Formula  Symmetry  Case  Theory  Remark  Result  measured
BeLiB  P2$_1$/m, #11  -  PBE  -  density 1.42 g/cm³; energy above competing phases -20 meV/atom; cohesive energy 3.99 eV/atom; states at Fermi level 0.11 per eV per atom  -
Cs2Ta3TcO12  R3m  -  BEEF-vdW  -  formation energy -2.41 eV/atom  -
BeTc$_2$LaSi$_2$  P4/mmm, #123  -  a learned potential, quasi-harmonic to first order, on a structure that the potential relaxed and DFT didn't  -  thermal expansion along c at 300 K by a learned potential 11.0 10⁻⁶/K  -
ZnGeF$_6$  R$\bar{3}$, #148  -  HSE06  -  net magnetic moment 0.00 μB/atom  -
PtCu3  Pm-3m  -0.75% biaxial strain in the (111) plane  r²SCAN  without LO-TO splitting  highest zone-center phonon frequency 240 cm-1  -
InP (dopant: Cd, doping density: 10^19.3/cm³, growth: 1000 °C at anion share 0.65)  -  -  VASP (PBEsol with hybrid band edges)  -  log10 of the holes per cm³ 18.99; acceptor level 0.0406 eV; log10 of the solubility per cm³ 19.29; supersaturation 0.00198 eV  -
PtGa  P63/mmc  element: Ga  r²SCAN  -  field gradient Vzz at Ga 3.10 10²¹ V/m²; asymmetry η of the gradient at Ga 0.00; quadrupole coupling of ⁶⁹Ga 12.81 MHz; quadrupole resonance frequency of ⁶⁹Ga 6.40 MHz  -
VO  C2/m, #12  double counting: fixed, kelvin: 600  PBEsol+DMFT at 600 K with a fixed double counting, paramagnetic  -  paramagnet's gap by DMFT 0.0 eV; mass enhancement by DMFT 3.4; electronic heat capacity coefficient γ by DMFT, per formula unit 19.6 mJ/(mol K²); paramagnet's largest lasting local moment along one axis by DMFT 1.5 μB; largest instantaneous local moment along one axis by DMFT 2.16 μB  -
WBa$_3$N$_4$  Pbca, #61  -  HSE06  -  computed least direct gap 2.92 eV  -
BGaP$_2$  P$\bar{4}$m2, #115  -  PBEsol  -  bulk modulus 117 GPa  -
HfNaCsF$_6$  F$\bar{4}$3m, #216  -  r2SCAN+rVV10  -  lowest optical vibration at Γ 87 cm⁻¹; highest vibration at Γ, with the longitudinal shift 589 cm⁻¹  -
In$_2$Hg$_3$Se$_6$  Cm, #8  -  r2SCAN with spin-orbit coupling  -  Rashba coefficient of the valence edge in r2SCAN 0.36 eV Å; valley splitting of the valence edge in r2SCAN 0.000 meV  -
pyrochlore Ta$_2$Cd$_2$O$_7$  -  thallium dopant on a cadmium site, 1 in every 8 substituted  PBE  doubtful: the moment doesn't fit the electron count, so bands are partly filled on this k-mesh  computed widest gap near the Fermi level 1.101 eV; computed gap between filled and empty levels 0.000 eV  undoped Ta2Cd2O7 (Fd-3m): band gap 3.35 eV
IrYBa$_2$O$_6$  Fm$\bar{3}$m, #225  -  r2SCAN, from the optical spectrum  -  plasma energy of the free electrons 1.86 eV  -
Co$_2$MoNb  Cmmm, #65  -  LDA  -  volume 12.7 Å³/atom  -
CaGa  Cmcm  -  r²SCAN  -  lowest plasma frequency of any direction 2.37 eV; highest plasma frequency of any direction 6.15 eV; root-mean-square Fermi velocity 6.18 10⁵ m/s; resistivity times mean free path 18.6 10⁻¹⁶ Ω m²; resistivity times mean free path, along the best axis 9.5 10⁻¹⁶ Ω m²; resistivity times mean free path, along the worst axis 39.8 10⁻¹⁶ Ω m²  -
ilmenite NaSbO$_3$  -  -  r²SCAN  without LO-TO splitting  highest zone-center phonon frequency 661 cm-1  -
Pt$_3$YH$_4$  P6$_3$/mmc, #194  -  r²SCAN  -  computed band gap 0.00 eV  -
Zn$_3$Mn  C222, #21  -  PBE  -  formation energy 0.16 eV/atom  -
HgBr$_2$  Cmc2$_1$, #36  -  r2SCAN+rVV10  -  density 6.33 g/cm³; cohesive energy 1.78 eV/atom  density 6.109 g/cm³ (rhombic, 298 K), cohesive energy 1.57 eV per atom (heats of formation)
GaAgTl$_2$F$_6$  R$\bar{3}$m, #166  -  HSE06  -  computed band gap 4.94 eV  -
Y$_2$LiNaO$_4$  C2, #5  -  r²SCAN  -  density 4.29 g/cm³; cohesive energy 5.87 eV/atom  -
Pa$_2$BaO$_6$  P6$_3$/mcm, #193  -  r2SCANh  -  net magnetic moment 0.00 μB/atom  -
ZrSnF6  P2/c  -  HSE06  -  computed least direct gap 5.03 eV  -
MoIn$_2$S$_2$  P$\bar{3}$m1, #164  -  r2SCAN+rVV10  -  net magnetic moment 0.00 μB/atom  -
InGaS2  R3m  -  HSE06  -  computed least direct gap 1.94 eV  -
ordered Ge$_{0.25}$Si$_{0.75}$  P$\bar{4}$m2, #115  (110) biaxial strain, ε = +1.2%  PET-OMAD-S (machine-learned potential)  -  energy relative to the unstrained cell 2.428 meV/atom; mean in-plane stress, positive in tension 1.546 GPa  -
CaRh6SiP3  P-6m2  -  r²SCAN  -  net magnetic moment 0.00 μB/atom  -
Be$_4$CuSc  P$\bar{6}$m2, #187  -  r²SCAN  -  net magnetic moment 0.00 μB/atom  -
Al$_2$Co$_{15}$Th$_2$  R$\bar{3}$m, #166  -  r²SCAN  -  formation energy -0.13 eV/atom  -
Pt$_3$FeZr$_5$  P6$_3$/mcm, #193  -  r²SCAN  -  largest atomic moment 1.75 μB; magnetisation 0.00 T; size of the spin polarisation at Fermi level 0.0 %; lead of parallel spins over the best other order -13 meV per magnetic atom  -
AlCuNi  P3m1, #156  -  r²SCAN  -  elastic constant C13 93.43 GPa; elastic constant C33 308.8 GPa; elastic constant C44 57.83 GPa; Drude plasma energy (mean over directions) 6.052 eV; Drude plasma energy (in the basal plane) 5.505 eV; Drude plasma energy (along c) 7.018 eV  -